Within DFT (LDA), chalcopyrite CdSnAs₂ is found to have a lowest Γ-point phonon frequency excluding acoustic modes (imaginary reported as negative) of 43.66 cm-1. Within r2SCAN + spin-orbit coupling, mobile electrons in tetragonal Ho₂Be₂SiO₇ (P4̄2₁m) is found to have a Seebeck coefficient at 600 K and a carrier concentration of 1e+18 cm⁻³ of -518 uV/K, a Seebeck coefficient at 600 K and a carrier concentration of 1e+19 cm⁻³ of -322 uV/K, a Seebeck coefficient at 600 K and a carrier concentration of 1e+20 cm⁻³ of -143 uV/K and a Seebeck coefficient at 600 K and a carrier concentration of 1e+21 cm⁻³ of -35 uV/K. Within DFT-r2SCAN, orthorhombic FePd₂PtNi₄ (Pmmm) is found to have an isotropic aggregate VP of 5.249 km s⁻¹, an aggregate shear-wave velocity VS of 2.702 km s⁻¹ and a Debye temperature (elastic) of 387.5 K. rhombohedral YCr₃(BO₃)₄ (R32) was studied in r2SCAN+U, where its effective density of states in the valence band at room temperature equals 1.4e+20 cm^-3, its ΔE to next VB (same spin) equals 0.04 eV and its separation of the valence-band edges of the two spin channels equals 1.00 eV.